DFT (r2SCAN) run on monoclinic Cu2SiS3 (Cc, monoclinic) finished: electron Frohlich coupling = 0.215, electron polaron binding = 11 meV, electron polaron mass = 0.30 m_e, mean longitudinal polar phonon = 49 meV